DFT results

[r2SCAN+U, with PBEsol+U's ε∞] Ag2NiMnO4 [P2/m]: maximum zone-center phonon frequency with LO-TO splitting = 660 cm^-1, largest principal refractive index = 3.29
[r2SCAN+U, with HSE06's ε∞] Cu2Ti2SnO8 [C2/m]: maximum zone-center phonon frequency with LO-TO splitting = 747 cm^-1, birefringence Δn at zero frequency = 2.54
[r2SCAN+U, with HSE06's ε∞] NaBiFeTaO6 [R3]: maximum zone-center phonon frequency with LO-TO splitting = 810 cm^-1
[r2SCAN+U, with HSE06's ε∞] ZnNi9O10 [P-1]: maximum zone-center phonon frequency with LO-TO splitting = 591 cm^-1, largest principal refractive index = 2.24